Computed values

Within r2SCAN+U, Rb2CoF6 in Fm-3m is found to have an energy above the hull (EAH) of 0.0 meV atom⁻¹ and a density of 3.82 g/cm^3.